Simulation summary

Crystal & Symmetry & Functional & Result \\
\hline
lanthanum tantalum oxide (LaTaO4) & P-4m2, No. 115 & LDA & unit cell volume (6 atoms) 72.06 Å³ \\
rutile NbO2 & P42/mnm & LDA & unit cell volume 68.65 Å³; number of atoms in the cell 6 \\